Calculated properties

Mg2 Mn1 O6 Pu1 (R3); r²SCAN+U; volume: 11.2 Å³ per atom
Cl1 H1 O1 Th1(0001) slab (R-3m); DD-RSH-CAM, as a correction to r²SCAN+rVV10; surface ionisation energy by DD-RSH-CAM: 9.06 eV; surface electron affinity by DD-RSH-CAM: 2.66 eV
Co6 La12 Sb1 (Im-3); r²SCAN with spin–orbit coupling; orbital moments (spins along c, La): -0.002 μB; orbital moments (spins along c, Co): 0.037 μB; orbital moments (spins along b, La): -0.002 μB; orbital moments (spins along b, Co): 0.040 μB
AgCd2IO6 (R3); r²SCAN; hole mass (in the ab plane): 4.7 m_e; hole mass (along c): 3.6 m_e
C4H8N10O6 (P21/c); r²SCAN+rVV10; mean Bader basin volume (C): 5.6 Å³; mean Bader basin volume (H): 2.1 Å³; mean Bader basin volume (O): 15.8 Å³; mean Bader basin volume (N): 12.0 Å³
As4 La2 Zn1 (I-4m2); r²SCAN; formation energy: -1.08 eV per atom
Br8 Pu3 Tl1 (R-3m); HSE06; theoretical gap of one spin: 5.01 eV
O25 Ta9 V1 (I-4), missing vanadium atom (Va(V)), optimal growth conditions for forming the defect; r²SCAN with HSE06 band edges (remark: further charges may be stable); formation energy with Fermi level in mid gap: 5.88 eV
Co3 Ni2 Ta2 (C2/m); r²SCAN; plasma frequency: 3.38 eV; rms Fermi velocity: 2.97 ×10⁵ m/s; resistivity times mean free path: 14.6 ×10⁻¹⁶ Ω m²; lowest plasma frequency: 2.72 eV; highest plasma frequency: 4.07 eV; resistivity times mean free path along best axis: 10.7 ×10⁻¹⁶ Ω m²
Ba2 Nb2 O7 (C2/m); r²SCAN+D3(BJ); volume: 20.1 Å³ per atom
Cd3Se2S (Cc); r²SCAN+rVV10; volume: 27.2 Å³ per atom
Hf2VZn (P4/mmm); r²SCAN; wavelength (dip in reflectance): 480 nm; reflectance (dip in reflectance): 46 %